Simulation summary

Within r2SCAN, a NiPd3O8(2 0 -1) slab (space group C2/m, no. 12) (non-spin-polarized) is found to have an E_surf of 1.60 J/m^2.